Computed values

| formula | symmetry | method | result |
|---|---|---|---|
| Ca$_2$Pd$_3$InGa$_4$ | P$\bar{4}$m2 | r²SCAN | closest Pd–Ga contact distance 2.47 Å; closest In–Ga contact distance 2.68 Å; closest Ca–Ga contact distance 3.22 Å |
| C19H14N2 | P-1 | r2SCAN+rVV10 shifted to the HSE06 gap | n(0) 1.88; high-frequency relative permittivity 3.54; index of refraction at 589 nm 1.96; long-wavelength birefringence 0.546; birefringence Δn at 589 nm 0.648; ν$_d$ 13 |